According to r²SCAN, Y2HfRh3 in P-3m1 has a volume-normalized absorption cross section of a small nanosphere in water (400–700 nm) of 20 μm²/μm³ and a volume-normalized absorption cross section of a small nanosphere in water (700–1350 nm) of 7.5 μm²/μm³.
Experiment gives FeGe2 (I4/mcm) a C11 of 244.4 GPa (single crystal, 293 K), a C12 of 67 GPa (single crystal, 293 K), a C33 of 249.4 GPa (single crystal, 293 K), a C44 of 57 GPa (single crystal, 293 K) and a C66 of 88.7 GPa (single crystal, 293 K). According to r²SCAN, FeGe2 in I4/mcm has an elastic tensor component C11 of 277 GPa, an elastic tensor component C12 of 26.4 GPa, an elastic tensor component C13 of 44.3 GPa, an elastic tensor component C33 of 275 GPa, an elastic tensor component C44 of 59.5 GPa and an elastic tensor component C66 of 107 GPa.
At the HSE06 level, Ni₂CuAgF₈ in Cmmm shows a computed bandgap energy of 0.60 eV.
According to r²SCAN, AuNiMg₂ in P4/mmm has a g(EF) of 0.39 per eV per atom.
According to r2SCAN+U, BaVP₂O₈ in P1̄ has a V atomic magnetic moment μ(V) of 0.81 μ_B.
At the r²SCAN level, CaPd4Bi in F-43m shows a formation energy per atom of -0.42 eV/atom.
At the r2SCAN+rVV10 shifted to the HSE06 gap level, Sr₆N₂Po₃ in I4/mmm shows a no(589 nm) of 2.70 and a nc(589 nm) of 2.77.
According to r²SCAN, the (001) surface plane of Ir₂NbTi in P4/mmm (outermost layer Ir, subsurface Ti and, on the other side, outermost layer Nb, subsurface Ir) has an average surface energy of 3.18 J/m² and a directionally averaged mean tensile surface stress f of 2.3 N/m.
According to r²SCAN, a random alloy of FeRhMnAl in I4mm has a V/N of 13.2 Å³/atom.
According to r2SCAN + SOC, electron carriers in PtSeO₃ in P2₁/m has a maximum power factor divided by relaxation time at 300 K of 12 ×10¹⁰ W/(m K² s), a maximum power factor divided by relaxation time at 600 K of 29 ×10¹⁰ W/(m K² s) and a maximum power factor divided by relaxation time at 900 K of 43 ×10¹⁰ W/(m K² s).
At the r2SCAN+U level, Ba₂CuHgO₄ (Hg1201) in P4/mmm shows a magnitude of the Cu spin magnetic moment with spin-orbit coupling of 0.56 μ_B.
According to r²SCAN, PdSc₆Te₂ in P6̄2m has an electronic density of states N(EF) with SO coupling of 1.02 per eV per atom.
According to r²SCAN, Pt₃Al₃Ti₂ in R3̄m (2/2 superlattice) (remark: doubtful: the average over energy may be far from the value at the Fermi level itself, and can even change the other way) has a DOS within ~0.4 eV of EF of 0.595 states/eV per atom.
At the PBEsol level, Pt2Au in Fd-3m shows a V/N of 16.7 Å³/atom.
At the r²SCAN level, CuY₃Te₅ in Cmcm shows a V/N of 32.9 Å³/atom.
At the r²SCAN level, Rh₂Ni₂ZrHf₂As₄ in Pm shows a principal EFG component Vzz at the Zr site of -1.55 ×10²¹ V/m², a Zr-site field-gradient asymmetry parameter of 0.23, an unsigned quadrupole coupling constant (QCC) of Zr of 6.58 MHz and a highest-frequency Zr NQR line of 1.96 MHz.
At the r2SCAN+rVV10 level, AuLaSrTe₃ in Pnma shows a Sr-projected ⟨ωph⟩ of 90 cm^-1, a La-projected ⟨ωph⟩ of 102 cm^-1, an Au-projected ⟨ωph⟩ of 50 cm^-1 and a Te-projected ⟨ωph⟩ of 98 cm^-1.
According to vdW-DF2, WOI₄ in I4/m has a lowest zone-center optical phonon frequency (negative if imaginary) of 44.16 cm^-1.
At the r²SCAN level, RuNiSe₄ in P2₁/c shows a G of 74.9 GPa, a Young's modulus (Y) of 182 GPa, a Poisson's ratio ν of 0.21, a ρ of 7.30 g cm⁻³, a bulk modulus −V(∂P/∂V) of 106 GPa and a universal elastic anisotropy (AU) of 0.28.
According to r2SCAN + SOC, TiRuSi in Pnma (remark: The undoped crystal's own electrons and holes change the coefficient by 10 μV/K or more up to 10²¹ per cm³ at 300 K, up to 10²¹ at 600 K and up to 10²¹ at 900 K, and the second set's often at heavier doping and lower temperature too. Those values, of which some even have their sign reversed, hang on the overlap, and on giving electrons and holes the same relaxation time. HSE06 gives these bands no gap) has an intrinsic a-axis thermopower at 300 K of -57 μV/K, an intrinsic a-axis thermopower at 600 K of -85 μV/K, an intrinsic a-axis thermopower at 900 K of -76 μV/K, an undoped thermopower at 300 K with ∇T along b of -10 μV/K, an undoped thermopower at 600 K with ∇T along b of -8 μV/K and an undoped thermopower at 900 K with ∇T along b of 10 μV/K.
At the r2SCAN+U level, hexagonal perovskite rubidium nickel chloride (for T = 300 K) shows a median velocity of phonons carrying heat along the best-conducting direction of 2.9 km s⁻¹ and a median heat-carrier lifetime in the most thermally conductive direction of 1.8 ps.
At the LDA level, AsCl₂Br in P1 shows a lowest zone-center optical phonon frequency (negative if imaginary) of 55.79 cm^-1.
At the HSE06 level, HfFeSr₂O₆ in C2/m shows a computed min. direct gap of 1.00 eV.
According to r2SCAN+rVV10, orthorhombic PtSi (100) on top of orthorhombic MoO₃ (100) has a minimum atom–atom distance between film and substrate of 1.60 Å and an interface dipole potential of -1.47 eV.